First-principles data

At the r2SCAN+rVV10 level, Sb4P3S (space group Pm) shows a computed band gap of 0.00 eV.